Computed values

When monoclinic Ca2MnRuO6 (space group P21/c) is calculated with HSE, the sizes of the largest moments within atomic spheres (Mn) is 3.24 μB, the sizes of the largest moments within atomic spheres (Ru) is 1.53 μB and the sizes of the largest moments within atomic spheres (O) is 0.11 μB.
When tetragonal CsTi2OTe2 (space group P4/mmm) is calculated with HSE, the sizes of the largest moments within atomic spheres (Ti) is 0.84 μB.
We ran HSE on triclinic Mn5Nb(PO4)6 (space group P1) and found that its sizes of the largest moments within atomic spheres (Mn) is 4.27 μB.
When Sr3Ni2PuO9 (space group P-3m1) is calculated with HSE, the sizes of the largest moments within atomic spheres (Pu) is 1.68 μB, the sizes of the largest moments within atomic spheres (Ni) is 1.45 μB and the sizes of the largest moments within atomic spheres (O) is 0.14 μB.